Within r2SCAN+rVV10, Ac₂GeCl₂ (P3̄m1) is found to have a computed least direct gap with spin-orbit coupling of 0.79 eV. ZnIrCsH₆ (P312) was studied in DFT-r2SCAN, where its computed least direct gap with spin-orbit coupling equals 3.15 eV.